First-principles data

At the MACE-MPA-0 (machine-learned potential) level, rhombohedral germanium monoselenide (space group R3m, #160) shows a unit cell volume (hexagonal axes, Z = 3) of 141.1 Å³ and a volume per atom of 23.51 Å³.

According to PET-MAD-S 1.6 (machine-learned potential), In2AlGaS4 (space group I-42m, #121) has a unit cell volume of 375.9 Å³ and a number of formula units Z of 2.

At the PW91 level, InBN2 (space group P3m1, #156) shows a unit cell volume of 43.54 Å³, a number of atoms in the cell of 4 and a volume per atom of 10.89 Å³.

According to LDA, ordered Ta1.5Nb0.5O5 (space group Pm, #6) has a unit cell volume (14 atoms) of 189.1 Å³.